Crystal  Space group  Theory  Volume per atom [A^3/atom]
Na4CaCl6  Cmcm  r²SCAN  22.9